Calculated properties

r2SCAN+rVV10 run on Er2AsBr2 (P-3m1) finished: bulk modulus K = 34 GPa
r2SCAN run on crystalline HfSc on amorphous Al2O3 with 7 O/nm² between them (remark: a learned potential made the glass; this method failed its lab check) finished: EWF = 3.181 eV
r2SCAN+rVV10 run on a-Ge-Te-As (32 at.% Te and 29 at.% As, balance Ge) (remark: a learned potential made the glass; its conductivities tend to be high) finished: κ_min (Cahill-Pohl, 300 K) = 0.35 W/(m K), glass-limit thermal conductivity from Cahill's formula for T ≫ Θ_D = 0.36 W/(m K), longitudinal speed of sound = 2.86 km s⁻¹, shear wave velocity = 1.61 km s⁻¹
HSE06+D3 run on trifluorosulfonium tetrafluoroborate ((SF3)(BF4)) (R3) finished: enthalpy of formation = -2.29 eV/atom; vs experimental value: (SF3)(BF4) (phase not stated): formation enthalpy -2025 kJ/mol (298 K)
r2SCAN+rVV10 run on tetragonal TiAl3(101)/trigonal InSiTe3(0001) junction (remark: this method failed a lab check: work of separation) finished: ideal work of separation = 1.28 J m-2
r2SCAN run on Y3ScPd12 (P4/mmm) finished: cell volume per atom = 16.8 Å3/atom
r2SCAN+rVV10 run on C16H40Br6Mg4O5 (I-4) finished: elastic shear modulus = 5.4 GPa, elastic modulus (E) = 13.7 GPa, Poisson's coefficient ν = 0.27, mass density = 1.89 g cm⁻³, incompressibility K = 10.0 GPa, Ranganathan–Ostoja-Starzewski anisotropy index = 0.21
r2SCAN run on YMnRhGe2 (I-4m2) (remark: metallic, and in good metals electrons carry most of the heat) finished: Pugh's ratio B/G = 1.85, longitudinal speed of sound = 5.28 km s⁻¹, transverse sound velocity = 2.96 km s⁻¹, average speed of sound = 3.29 km s⁻¹, T_Debye = 378 K, theoretical minimum κ_L = 0.92 W/(m K)